Calculated properties

Crystal  Symmetry  Functional  Result
LaPdSn  P-62m  r2SCAN+rVV10  volume of the unit cell (9 atoms) 213.1 Å³
rhombohedral ordered Zn₀.₇₅Hg₀.₂₅Te  R3m, no. 160  MACE-MPA-0 (machine-learned potential)  volume of the unit cell (hexagonal axes, 24 atoms) 756.7 Å³; volume per atom 31.53 Å³
hexagonal GaTe  P63/mmc  r2SCAN  volume of the unit cell (Z = 4) 254.4 Å³
tetragonal Bi₂La₂Cs₂Se  I4/mmm, no. 139  PET-OMat-S (machine-learned potential)  volume of the unit cell (Z = 2) 657.1 Å³
orthorhombic Ni₄GeSb  Cmcm, no. 63  r2SCAN  volume of the unit cell (24 atoms) 313.2 Å³
rhombohedral BeSr₃O₄  R-3c, no. 167  r2SCAN  volume of the unit cell (hexagonal axes, 48 atoms) 698.4 Å³
Y2AuAg3  P4mm  r2SCAN+rVV10  volume of the unit cell (Z = 1) 124.7 Å³; volume per atom 20.79 Å³
tetragonal CuCaSrH₆  P4/nmm, no. 129  r2SCAN  volume of the unit cell (18 atoms) 189.2 Å³
rhombohedral Fe₇Si₆  R-3, no. 148  r2SCAN  volume of the unit cell (hexagonal axes, Z = 6) 795.6 Å³
cubic Bi₂O₃  Pa-3, no. 205  r2SCAN  volume of the unit cell (80 atoms) 1457 Å³
hexagonal Al₉Ni₂Ba  P6/mmm, no. 191  r2SCAN  volume of the unit cell 214.1 Å³; number of atoms in the cell 12
trigonal Mo₂S₃Se  P3m1, no. 156  r2SCAN+D3(BJ)  volume of the unit cell 110.8 Å³; number of formula units Z 1; volume per atom 18.47 Å³
orthorhombic Cu₅TeS₃  Pnma, no. 62  r2SCAN  volume of the unit cell (Z = 4) 638.6 Å³; volume per atom 17.74 Å³
Ca2In2O5  I4/mmm  PBEsol  volume of the unit cell (18 atoms) 266.7 Å³
monoclinic BiBa₂Li₈Sb₃  Pm, no. 6  PET-OMAD-S+D3(BJ) (machine-learned potential)  volume of the unit cell 316.3 Å³; number of formula units Z 1; volume per atom 22.59 Å³
hexagonal Pd₂RuSc₃Y₃  P-62m, no. 189  PBE  volume of the unit cell 204.6 Å³; number of atoms in the cell 9